Simulation summary

marcasite-type CrSb2
functional: B3LYP
unit cell volume (6 atoms): 149.2 Å³

Cd3MgS2Se2 (space group Cmm2)
functional: r²SCAN
unit cell volume (16 atoms): 422.0 Å³
volume per atom: 26.37 Å³